Computed values

IrNa4O4 in I4/m, #87 | SevenNet-0 (machine-learned potential) | volume of the conventional unit cell (18 atoms): 256.2 Å³
K4Se3S in P3m1, #156 | r2SCAN+D3(BJ) | cell volume: 255.2 Å³ | number of formula units Z: 1
YNiRh2Si2 in Imma | r2SCAN meta-GGA | unit cell volume (Z = 4): 359.5 Å³ | volume per atom: 14.98 Å³
Mo2SeTe3 in P3m1, #156 | PBE+D3(BJ) | volume of the conventional unit cell: 137.9 Å³ | number of formula units Z: 1 | volume per atom: 22.98 Å³
NbRb2Br4I2 in I4/mmm, #139 | DFT (PBEsol) | cell volume: 620.4 Å³ | number of atoms in the cell: 18 | volume per atom: 34.47 Å³
GeTaCSn in R3m, #160 | DFT-LDA | unit cell volume (hexagonal axes, Z = 3): 223.2 Å³
perovskite RbMnF3 in Pm-3m | DFT (PBEsol) | unit cell volume: 74.47 Å³ | number of formula units Z: 1
Pb5CdSe3S3 in P4/mmm | HSE06 hybrid DFT | cell volume: 325.2 Å³ | number of formula units Z: 1 | volume per atom: 27.10 Å³
ZnCoNb2 in P4/mmm, #123 | rMS-RPBEl | conventional cell volume: 59.28 Å³ | number of atoms in the cell: 4
Y3CaSb4S12 in Pm, #6 | r2SCAN+rVV10 | cell volume V: 454.6 Å³ | number of atoms in the cell: 20
Cu3Li4NaF12 in Im-3, #204 | r2SCAN meta-GGA | volume of the conventional unit cell: 397.2 Å³ | number of formula units Z: 2
ZnNi2As2 in P63mc, #186 | r2SCAN+rVV10 | volume of the unit cell (10 atoms): 144.0 Å³ | volume per atom: 14.40 Å³
ZrHf3O in R-3, #148 | r2SCAN meta-GGA | conventional cell volume (hexagonal axes, Z = 18): 1661 Å³ | volume per atom: 18.46 Å³
ScZn2CuSe4 in I-42m, #121 | PET-OMAD-S (machine-learned potential) | volume of the conventional unit cell: 368.1 Å³ | number of formula units Z: 2 | volume per atom: 23.01 Å³
Mg3Pd2In in P4/mmm | MACE-MPA-0 (machine-learned potential) | cell volume V: 110.2 Å³ | number of formula units Z: 1
Ba4SiGeTe4Se4 in Pm, #6 | vdW-DF2 | conventional cell volume (14 atoms): 534.6 Å³
Sn2Pd in Cmce, #64 | r2SCAN meta-GGA | volume of the unit cell: 524.2 Å³ | number of formula units Z: 8
ZnTi2Zr2 in Cmmm, #65 | DFT (PBEsol) | volume of the conventional unit cell (Z = 4): 366.5 Å³ | volume per atom: 18.33 Å³
SnGeTe2 in P4mm | DFT-LDA (remark: doubtful: it relaxed to a cell whose proportions differ from the given one's by over 8%) | volume of the unit cell: 106.8 Å³ | number of formula units Z: 1
KBOC in R3m, #160 | DFT (PBEsol) | unit cell volume (hexagonal axes): 781.2 Å³ | number of formula units Z: 3
Sc6Nb3C8 in P-31m | DFT-LDA | conventional cell volume (Z = 1): 208.1 Å³ | volume per atom: 12.24 Å³
Zn4Mg3Sc in I4/mmm, #139 | r2SCAN meta-GGA | unit cell volume: 280.5 Å³ | number of formula units Z: 2 | volume per atom: 17.53 Å³
Ga2Zn2Y in Fmmm, #69 | r2SCAN+rVV10 | unit-cell volume (Z = 4): 353.7 Å³
NiZrGe in Pnma, #62 | r2SCAN+rVV10 | unit-cell volume (Z = 4): 184.9 Å³
BiCu3O6 in Cmmm, #65 | r2SCAN meta-GGA | cell volume V: 223.0 Å³ | number of formula units Z: 2 | volume per atom: 11.15 Å³
SiSn in P63mc, #186 | DFT (PBE) | unit cell volume: 111.6 Å³ | number of formula units Z: 2 | volume per atom: 27.90 Å³
CsIrS2O8 in C2/m, #12 | r2SCAN meta-GGA | conventional cell volume (Z = 2): 362.9 Å³
ScInBiO2 in I4mm | DFT-LDA | unit cell volume (10 atoms): 174.6 Å³
Al6Ag7LaO14 in R-3, #148 | r2SCAN meta-GGA | unit cell volume (hexagonal axes): 1005 Å³ | number of formula units Z: 3
Laves phase Fe3U2Ge in P63/mmc, #194 | r2SCAN meta-GGA | cell volume V (12 atoms): 187.7 Å³ | volume per atom: 15.64 Å³
SbInO3 in R3c, #161 | DFT (PBEsol) | unit cell volume (hexagonal axes, 30 atoms): 450.4 Å³
SnMo3Nb3Ge in R3, #146 | PET-OMAD-S (machine-learned potential) | volume of the unit cell (hexagonal axes, 24 atoms): 394.5 Å³ | volume per atom: 16.44 Å³